r2SCAN+rVV10 predicts that SiO2–TiO2–Al2O3 glass (90.3 mol% SiO2, 7.2 mol% TiO2, 2.6 mol% Al2O3) (remark: a learned potential made the glass) has a vibrational entropy at 300 K of 1.73 k_B per atom and a zero-point energy of 102 meV/atom.